First-principles data

compound  symmetry  theory  result
Sr2Pd4PtSb3  P-4m2  r2SCAN  n(Sb 5p) per atom summed over filled states 3.7; E<sub>F</sub>-referenced center of mass of the occupied Sb 5p partial DOS -3.37 eV
K2NaInSb2  Cmce  HSE06  theoretical E<sub>g</sub>^dir 1.27 eV; theoretical band gap in the presence of spin-orbit coupling 1.09 eV